{"formula": "hafnium tin carbide MAX phase", "case": "Hf 4f core level, reference: hafnium, in space group 194", "xc": "r2SCAN meta-GGA", "core-level binding energy referenced to the Fermi level [eV]": 14.41, "XPS binding energy shift [eV]": 0.21, "initial-state contribution to the core-level shift [eV]": 0.03, "relaxation contribution to the binding energy shift [eV]": 0.18}
{"formula": "monoclinic calcium manganese vanadium oxide CaMn3V4O12", "sg": "C2/m, no. 12", "case": "O 1s core level, reference: IrO2, in space group 136", "xc": "r2SCAN meta-GGA", "core-level binding energy referenced to the Fermi level [eV]": 529.64, "XPS binding energy shift [eV]": -0.36, "initial-state contribution to the core-level shift [eV]": -0.72, "relaxation contribution to the binding energy shift [eV]": 0.36}
{"formula": "L10 FePt", "sg": "P4/mmm", "case": "Pt 4f core level, reference: platinum, in space group 225", "xc": "r2SCAN meta-GGA", "core-level binding energy referenced to the Fermi level [eV]": 71.75, "XPS binding energy shift [eV]": 0.68, "initial-state contribution to the core-level shift [eV]": 0.17, "relaxation contribution to the binding energy shift [eV]": 0.51}
{"formula": "cubic PdAsS", "sg": "P213, no. 198", "case": "Pd 3d5/2 core level", "xc": "HSE06 hybrid DFT", "core-level binding energy referenced to the Fermi level [eV]": 334.37}
{"formula": "orthorhombic tantalum nickel germanide TaNiGe", "sg": "Pnma, no. 62", "case": "Ta 4f core level, reference: tantalum, in space group 229", "xc": "r2SCAN meta-GGA", "core-level binding energy referenced to the Fermi level [eV]": 22.99, "XPS binding energy shift [eV]": 1.39, "initial-state contribution to the core-level shift [eV]": 1.42, "relaxation contribution to the binding energy shift [eV]": -0.03}
{"formula": "titanium nitride", "case": "Ti 2p core level, reference: titanium, in space group 194", "xc": "r2SCAN meta-GGA", "core-level binding energy referenced to the Fermi level [eV]": 454.76, "XPS binding energy shift [eV]": 0.96, "initial-state contribution to the core-level shift [eV]": 1.05, "relaxation contribution to the binding energy shift [eV]": -0.10}
{"formula": "A15 Mo3Ge", "case": "Ge 3d core level, reference: germanium, in space group 227", "xc": "r2SCAN meta-GGA", "core-level binding energy referenced to the Fermi level [eV]": 29.18, "XPS binding energy shift [eV]": -0.18, "initial-state contribution to the core-level shift [eV]": 0.08, "relaxation contribution to the binding energy shift [eV]": -0.26}